r²SCAN predicts that monoclinic InPdF5 [P21/c] has a cell volume of 700.0 Å³ and a number of atoms in the cell of 56.

r2SCAN+rVV10 predicts that trigonal VW2Se4Te2 [P3m1] has a conventional cell volume of 205.7 Å³ and a number of formula units Z of 1.

PET-OMat-S (machine-learned potential) gives rhombohedral TiHfNi2O6 [R3] a conventional cell volume (hexagonal axes, 30 atoms) of 327.9 Å³.

r2SCAN+U gives Bi10Fe8O27 [Cm] a volume of the unit cell of 1273 Å³ and a number of atoms in the cell of 90.

r²SCAN predicts that NiPdTe2 [P-1] has a cell volume (8 atoms) of 177.5 Å³.

LDA predicts that trigonal InCu2LaO4 [P-3m1] has a unit cell volume (8 atoms) of 125.4 Å³ and a volume per atom of 15.68 Å³.

PET-OMat-S (machine-learned potential) predicts that orthorhombic Al8N2P4SbAs [Fmm2] has a unit cell volume of 1206 Å³ and a number of formula units Z of 4.

PBE+U gives tetragonal TiHfO4 [I41/a] a unit-cell volume of 262.5 Å³ and a number of atoms in the cell of 24.

MACE-MPA-0 (machine-learned potential) predicts that trigonal Ta2K3SbO9 [P-3m1] has a volume of the conventional unit cell of 195.5 Å³ and a number of formula units Z of 1.

r2SCAN+rVV10 predicts that monoclinic NbLaSe4 [P2] has a cell volume V (24 atoms) of 579.4 Å³.

revPBE predicts that B2 CuPd [Pm-3m] has a unit cell volume of 27.96 Å³, a number of formula units Z of 1 and a volume per atom of 13.98 Å³.

HSE predicts that tetragonal Ru2YMg2 [I4/mmm] has a unit cell volume of 201.7 Å³ and a number of atoms in the cell of 10.